Calculated properties

| crystal | space group | theory | result |
|---|---|---|---|
| Nb$_3$MoGa | No. 74 | r2SCAN meta-GGA | Im ε$_{inter}$ at ħω = 0.5 eV 79; Im ε$_{inter}$ at ħω = 0.75 eV 71; Im ε$_{inter}$ at ħω = 1 eV 51; Im ε$_{inter}$ at ħω = 1.25 eV 46; Im ε$_{inter}$ at ħω = 1.5 eV 44; Im ε$_{inter}$ at ħω = 2 eV 38 |
| Ti$_2$Pt$_9$Cu | No. 123 | r2SCAN meta-GGA | Im ε$_{inter}$ at ħω = 3 eV 21; Im ε$_{inter}$ at ħω = 5 eV 5.8 |
| Hf$_5$VSb$_2$ | No. 140 | r2SCAN meta-GGA | Im ε$_{inter}$ at ħω = 3 eV 16; Im ε$_{inter}$ at ħω = 5 eV 9.8 |
| Ti$_2$TaPtN | No. 123 | r2SCAN meta-GGA | Im ε$_{inter}$ at ħω = 0.5 eV 37; Im ε$_{inter}$ at ħω = 0.75 eV 42; Im ε$_{inter}$ at ħω = 1 eV 37; Im ε$_{inter}$ at ħω = 1.25 eV 30; Im ε$_{inter}$ at ħω = 1.5 eV 26; Im ε$_{inter}$ at ħω = 2 eV 23 |
| V5W4Fe | P4/mmm | r2SCAN meta-GGA | Im ε$_{inter}$ at ħω = 0.5 eV 88; Im ε$_{inter}$ at ħω = 0.75 eV 54; Im ε$_{inter}$ at ħω = 1 eV 44; Im ε$_{inter}$ at ħω = 1.25 eV 40; Im ε$_{inter}$ at ħω = 1.5 eV 30; Im ε$_{inter}$ at ħω = 2 eV 25 |
| Ho2Fe2O7 | Fd-3m | r2SCAN+U | Im ε$_{inter}$ at ħω = 3 eV 4.4; Im ε$_{inter}$ at ħω = 5 eV 2.7 |
| Ca$_4$Bi$_2$Sb | No. 122 | r2SCAN+rVV10 | Im ε$_{inter}$ at ħω = 0.5 eV 43; Im ε$_{inter}$ at ħω = 0.75 eV 15; Im ε$_{inter}$ at ħω = 1 eV 5.6; Im ε$_{inter}$ at ħω = 1.25 eV 5.2; Im ε$_{inter}$ at ħω = 1.5 eV 2.6; Im ε$_{inter}$ at ħω = 2 eV 1.4 |
| Mg$_2$ZrIn$_3$ | No. 65 | r2SCAN meta-GGA | Im ε$_{inter}$ at ħω = 0.5 eV 33; Im ε$_{inter}$ at ħω = 0.75 eV 25; Im ε$_{inter}$ at ħω = 1 eV 24; Im ε$_{inter}$ at ħω = 1.25 eV 36; Im ε$_{inter}$ at ħω = 1.5 eV 40; Im ε$_{inter}$ at ħω = 2 eV 32 |
| LaZnSn | No. 194 | r2SCAN meta-GGA | Im ε$_{inter}$ at ħω = 0.5 eV 0.66; Im ε$_{inter}$ at ħω = 0.75 eV 8.1; Im ε$_{inter}$ at ħω = 1 eV 28; Im ε$_{inter}$ at ħω = 1.25 eV 31; Im ε$_{inter}$ at ħω = 1.5 eV 31; Im ε$_{inter}$ at ħω = 2 eV 22 |
| Pt2Zn | Pnma | r2SCAN meta-GGA | Im ε$_{inter}$ at ħω = 0.5 eV 86; Im ε$_{inter}$ at ħω = 0.75 eV 63; Im ε$_{inter}$ at ħω = 1 eV 53; Im ε$_{inter}$ at ħω = 1.25 eV 52; Im ε$_{inter}$ at ħω = 1.5 eV 45; Im ε$_{inter}$ at ħω = 2 eV 27 |
| Ag$_2$GaAl$_3$ | No. 11 | r2SCAN meta-GGA | Im ε$_{inter}$ at ħω = 0.5 eV 70; Im ε$_{inter}$ at ħω = 0.75 eV 51; Im ε$_{inter}$ at ħω = 1 eV 50; Im ε$_{inter}$ at ħω = 1.25 eV 57; Im ε$_{inter}$ at ħω = 1.5 eV 48; Im ε$_{inter}$ at ħω = 2 eV 35 |
| La2Au2Sn | Immm | r2SCAN meta-GGA | Im ε$_{inter}$ at ħω = 3 eV 9.0; Im ε$_{inter}$ at ħω = 5 eV 9.4 |
| Sc$_3$Co$_2$Si$_4$ | No. 12 | r2SCAN meta-GGA | Im ε$_{inter}$ at ħω = 0.5 eV 53; Im ε$_{inter}$ at ħω = 0.75 eV 37; Im ε$_{inter}$ at ħω = 1 eV 29; Im ε$_{inter}$ at ħω = 1.25 eV 24; Im ε$_{inter}$ at ħω = 1.5 eV 21; Im ε$_{inter}$ at ħω = 2 eV 18 |
| HfNbV$_4$ | No. 216 | r2SCAN meta-GGA | Im ε$_{inter}$ at ħω = 0.5 eV 103; Im ε$_{inter}$ at ħω = 0.75 eV 58; Im ε$_{inter}$ at ħω = 1 eV 40; Im ε$_{inter}$ at ħω = 1.25 eV 35; Im ε$_{inter}$ at ħω = 1.5 eV 33; Im ε$_{inter}$ at ħω = 2 eV 38 |
| CaYGa | No. 194 | r2SCAN meta-GGA | Im ε$_{inter}$ at ħω = 0.5 eV 18; Im ε$_{inter}$ at ħω = 0.75 eV 23; Im ε$_{inter}$ at ħω = 1 eV 27; Im ε$_{inter}$ at ħω = 1.25 eV 27; Im ε$_{inter}$ at ħω = 1.5 eV 39; Im ε$_{inter}$ at ħω = 2 eV 20 |
| NbNiRu$_2$ | No. 123 | r2SCAN meta-GGA | Im ε$_{inter}$ at ħω = 0.5 eV 70; Im ε$_{inter}$ at ħω = 0.75 eV 46; Im ε$_{inter}$ at ħω = 1 eV 43; Im ε$_{inter}$ at ħω = 1.25 eV 46; Im ε$_{inter}$ at ħω = 1.5 eV 39; Im ε$_{inter}$ at ħω = 2 eV 46 |